According to r2SCAN, CuAl8 in I4/mmm has a volume of the conventional unit cell of 275.9 Å³ and a number of formula units Z of 2.